formula & space group & theory & result \\
\hline
CdPd2(PO4)2 & Fddd & r²SCAN & per-atom electron population of the occupied O(2p) states 5.0; occupied O 2p band centre relative to the VBM -4.79 eV \\
V$_{4}$C$_{3}$As & #194 & r²SCAN & per-atom electron population of the occupied As(4p) states 3.6; occupied As 4p band centre relative to E$_{F}$ -4.49 eV \\
bismuth indium molybdenum oxide Bi$_{3}$InMo$_{2}$O$_{12}$ & #15 & r²SCAN & per-atom electron population of the occupied In(5p) states 0.7; occupied In 5p band centre relative to the VBM -3.15 eV; per-atom electron population of the occupied Mo(4d) states 3.4; occupied Mo 4d band centre relative to the VBM -4.26 eV; per-atom electron population of the occupied O(2p) states 4.8; occupied O 2p band centre relative to the VBM -2.52 eV \\
Ca$_{4}$AsP$_{2}$ & #122 & r²SCAN & per-atom electron population of the occupied As(4s) states 1.8; occupied As 4s band centre relative to E$_{F}$ -9.40 eV; per-atom electron population of the occupied As(4p) states 4.8; occupied As 4p band centre relative to E$_{F}$ -1.17 eV; per-atom electron population of the occupied P(3p) states 4.8; occupied P 3p band centre relative to E$_{F}$ -1.16 eV \\
C13H12AgN3O3 & P-1, No. 2 & r2SCAN+rVV10 & per-atom electron population of the occupied Ag(4d) states 9.9; occupied Ag 4d band centre relative to the VBM -1.50 eV; per-atom electron population of the occupied C(2p) states 2.6; occupied C 2p band centre relative to the VBM -5.69 eV; per-atom electron population of the occupied O(2p) states 4.7; occupied O 2p band centre relative to the VBM -3.55 eV \\
BaZr(AsO4)2 & P-3 & r²SCAN & per-atom electron population of the occupied Ba(5p) states 6.0; occupied Ba 5p band centre relative to the VBM -10.35 eV; per-atom electron population of the occupied Zr(4d) states 1.7; occupied Zr 4d band centre relative to the VBM -3.58 eV; per-atom electron population of the occupied As(4s) states 0.5; occupied As 4s band centre relative to the VBM -8.12 eV \\
CsBeAuS2 & Cmme & r2SCAN+rVV10 & per-atom electron population of the occupied Cs(5p) states 5.9; occupied Cs 5p band centre relative to the VBM -9.46 eV; per-atom electron population of the occupied Au(5d) states 9.6; occupied Au 5d band centre relative to the VBM -4.28 eV; per-atom electron population of the occupied S(3p) states 4.8; occupied S 3p band centre relative to the VBM -3.73 eV \\
C10H5F3N4S & P-1 & r2SCAN+rVV10 & per-atom electron population of the occupied C(2p) states 2.4; occupied C 2p band centre relative to the VBM -5.89 eV; per-atom electron population of the occupied H(1s) states 0.6; occupied H 1s band centre relative to the VBM -6.26 eV; per-atom electron population of the occupied N(2p) states 3.6; occupied N 2p band centre relative to the VBM -4.17 eV \\